Simulation summary

We ran r2SCAN with spin–orbit coupling on ordered Sr0.5Ca0.5Ga2O4 (space group Imm2) and found that its valence spin splitting is 5 meV and its conduction spin splitting is 0.00 meV. We ran r2SCAN with HSE06 band edges on As vacancy in Ag2VO2(AsO4) (space group P-1) (in the growth that favours it most) and found that its formation energy with Fermi level at valence band top (charge 0) is 5.92 eV, its formation energy with Fermi level at valence band top (charge -2) is 8.52 eV and its formation energy with Fermi level at valence band top (charge -4) is 12.12 eV. We ran HSE06 with spin–orbit coupling on hole carriers in laurionite-type barium hydroxide iodide and found that its Seebeck coefficient at 900 K (doping 1e+18 per cm³) is 771 μV/K, its Seebeck coefficient at 900 K (doping 1e+19 per cm³) is 573 μV/K, its Seebeck coefficient at 900 K (doping 1e+20 per cm³) is 377 μV/K and its Seebeck coefficient at 900 K (doping 1e+21 per cm³) is 193 μV/K. When the (11-20) surface of NiAg2Cu4 (space group R3m) (6.6 Å film) is calculated with r2SCAN meta-GGA, the work function is 4.26 eV. We ran r2SCAN+U on Cr19NdO48 (space group R3) (remark: 4f moments left out; the magnetic order is undecided) and found that its largest atomic moment is 2.31 μB, its magnetisation is 0.03 T and its lead of parallel spins over the best other order is -10 meV per magnetic atom. We ran r2SCAN+rVV10 on C13H15ClN2O (space group P21) and found that its energy above hull is 192 meV/atom, its cohesive energy is 4.80 eV/atom and its density is 1.46 g/cm³. When CaMn4O8 (space group P-1) is calculated with r2SCAN+U, the electrons per atom (filled shells, Mn 3d) is 4.9, the band centre from the valence band top (filled shells, Mn 3d) is -4.45 eV, the electrons per atom (filled shells, O 2p) is 5.0 and the band centre from the valence band top (filled shells, O 2p) is -3.91 eV. When IrNi5Te12 (space group C2/m) is calculated with r2SCAN+rVV10, the plasma frequency is 2.62 eV, the rms Fermi velocity is 3.56 ×10⁵ m/s, the resistivity times mean free path is 29.4 ×10⁻¹⁶ Ω m², the lowest plasma frequency is 2.12 eV, the highest plasma frequency is 2.90 eV and the resistivity times mean free path along best axis is 25.3 ×10⁻¹⁶ Ω m².